First-principles data

La<sub>4</sub>As<sub>3</sub> (I-43d) by r2SCAN -> calculated band gap 0.00 eV [experiment: band gap 0 eV (anti-Th3P4 type, a metal, no gap)]
In<sub>3</sub>AsTeSe<sub>2</sub> (Cm) by r2SCAN + spin-orbit coupling (remark: The undoped crystal's own electrons and holes change the coefficient by 10 μV/K or more up to 10¹⁹ per cm³ at 900 K, and the second set's often at heavier doping and lower temperature too. Those values hang on the gap, and on giving electrons and holes the same relaxation time. r2SCAN usually makes a gap too narrow. HSE06 gives these bands a gap of 1.10 eV) -> intrinsic thermopower along the most conductive direction at 600 K -238 μV K⁻¹, intrinsic thermopower along the most conductive direction at 900 K -164 μV K⁻¹, S (undoped, second-best conducting axis, 600 K) -555 μV K⁻¹, S (undoped, second-best conducting axis, 900 K) -393 μV K⁻¹, intrinsic Seebeck coefficient along the least conductive principal axis at 600 K -592 μV K⁻¹, intrinsic Seebeck coefficient along the least conductive principal axis at 900 K -408 μV K⁻¹